Calculated properties

At the r²SCAN level, Sc6IrSb2 in P-62m, No. 189 shows a magnon bandwidth of 227 meV.
At the r²SCAN level, Sc6IrBi2 in P-62m shows a magnon bandwidth of 194 meV.